First-principles data

1. orthorhombic Ta2RuPt in Cmmm, no. 65, +1.6% uniaxial strain along [001]: r²SCAN longest distance from Pt to its first shell of neighbours 2.935 Å, mean transverse strain -0.550 %